Hg3ZnS4 (P-43m, No. 215) | r²SCAN+rVV10 | volume of the unit cell 190.9 Å³ | number of atoms in the cell 8
TiAl5 (C2/m, No. 12) | DFT-r2SCAN | volume of the conventional unit cell 192.2 Å³ | number of formula units Z 2
Ba2LaCu2TlO7 (Pmm2, No. 25) | MACE-MPA-0 (machine-learned potential) | unit-cell volume 200.7 Å³ | number of formula units Z 1
Sn8Te7Se (R3m, No. 160) | DFT-r2SCAN | cell volume V (hexagonal axes, 48 atoms) 1554 Å³ | volume per atom 32.37 Å³